Calculated properties

MoNi4Ru (Cmcm) by r2SCAN => formation energy from the elements 0.00 eV per atom
CsMg3ZnSbAs2 (Pmm2) by PBEsol => formation energy from the elements -0.49 eV per atom
LaBiOSe2 (P4/nmm) by r2SCAN+rVV10 => formation energy from the elements -1.94 eV per atom
AgCaMnP (P4/nmm) by r2SCAN => formation energy from the elements -0.65 eV per atom
As6Ga4In3P (Cm) by PET-OMat-S (machine-learned potential) => formation energy from the elements -0.28 eV per atom
Ce2HfN5Ti (Cmc21) by r2SCAN => formation energy from the elements -1.75 eV per atom
K2SiAsP (Ima2) by PBEsol => formation energy from the elements -0.47 eV per atom
Sr2PdPt4As3 (P-4m2) by r2SCAN => formation energy from the elements -0.76 eV per atom
CaZn2AlSi (I-4m2) by r2SCAN => formation energy from the elements -0.30 eV per atom
Ni6SiV (P4/mmm) by MACE-MPA-0 (machine-learned potential) => formation energy from the elements -0.33 eV per atom
Pd6PbSb (Cm) by TM (remark: doubtful: it includes the strain energy of another functional's geometry) => formation energy from the elements -0.39 eV per atom
Cu2Sc2O5 (Pna21) by r2SCAN => formation energy from the elements -2.44 eV per atom